First-principles data

Crystal; Symmetry; Case; Method; Remark; Result
BaSb₂Xe₅F₂₂; Fmmm; hole transport; HSE06 + SOC; The holes are so heavy that they may hop rather than move in bands, which the calculation assumes; "Seebeck coefficient at 600 K and a carrier concentration of 1e+18 cm⁻³ 702 uV/K; Seebeck coefficient at 600 K and a carrier concentration of 1e+19 cm⁻³ 504 uV/K; Seebeck coefficient at 600 K and a carrier concentration of 1e+20 cm⁻³ 304 uV/K; Seebeck coefficient at 600 K and a carrier concentration of 1e+21 cm⁻³ 85 uV/K"
PtIn8O8; Fm-3m; electrons; HSE06 + SOC; -; "Seebeck coefficient at 600 K and a carrier concentration of 1e+18 cm⁻³ -350 uV/K; Seebeck coefficient at 600 K and a carrier concentration of 1e+19 cm⁻³ -167 uV/K; Seebeck coefficient at 600 K and a carrier concentration of 1e+20 cm⁻³ -52 uV/K"
double perovskite LiBa2ReO6; Fm-3m; electrons; HSE06 + SOC; -; "Seebeck coefficient at 600 K and a carrier concentration of 1e+18 cm⁻³ -693 uV/K; Seebeck coefficient at 600 K and a carrier concentration of 1e+19 cm⁻³ -495 uV/K; Seebeck coefficient at 600 K and a carrier concentration of 1e+20 cm⁻³ -299 uV/K; Seebeck coefficient at 600 K and a carrier concentration of 1e+21 cm⁻³ -122 uV/K"
Ag2ZnSnS4; I-4; electrons; r2SCAN + SOC; -; "Seebeck coefficient at 600 K and a carrier concentration of 1e+18 cm⁻³ -356 uV/K; Seebeck coefficient at 600 K and a carrier concentration of 1e+19 cm⁻³ -173 uV/K; Seebeck coefficient at 600 K and a carrier concentration of 1e+20 cm⁻³ -58 uV/K"
magnesium zinc oxide (MgZn₂O₃); Imm2; hole transport; r2SCAN + SOC; -; "Seebeck coefficient at 600 K and a carrier concentration of 1e+18 cm⁻³ 756 uV/K; Seebeck coefficient at 600 K and a carrier concentration of 1e+19 cm⁻³ 558 uV/K; Seebeck coefficient at 600 K and a carrier concentration of 1e+20 cm⁻³ 364 uV/K; Seebeck coefficient at 600 K and a carrier concentration of 1e+21 cm⁻³ 190 uV/K"
ZnSeO₃·H₂O; P2₁/c; n-type conduction; HSE06 + SOC; -; "Seebeck coefficient at 600 K and a carrier concentration of 1e+18 cm⁻³ -796 uV/K; Seebeck coefficient at 600 K and a carrier concentration of 1e+19 cm⁻³ -597 uV/K; Seebeck coefficient at 600 K and a carrier concentration of 1e+20 cm⁻³ -399 uV/K; Seebeck coefficient at 600 K and a carrier concentration of 1e+21 cm⁻³ -203 uV/K"
silver sulphite (Ag₂SO₃); P2₁/c; n-type conduction; HSE06 + SOC; -; "Seebeck coefficient at 600 K and a carrier concentration of 1e+18 cm⁻³ -729 uV/K; Seebeck coefficient at 600 K and a carrier concentration of 1e+19 cm⁻³ -530 uV/K; Seebeck coefficient at 600 K and a carrier concentration of 1e+20 cm⁻³ -332 uV/K; Seebeck coefficient at 600 K and a carrier concentration of 1e+21 cm⁻³ -137 uV/K"
CuPt-type In₀.₅Ga₀.₅P; -; hole transport; r2SCAN + SOC; -; "Seebeck coefficient at 600 K and a carrier concentration of 1e+18 cm⁻³ 590 uV/K; Seebeck coefficient at 600 K and a carrier concentration of 1e+19 cm⁻³ 394 uV/K; Seebeck coefficient at 600 K and a carrier concentration of 1e+20 cm⁻³ 210 uV/K; Seebeck coefficient at 600 K and a carrier concentration of 1e+21 cm⁻³ 83 uV/K"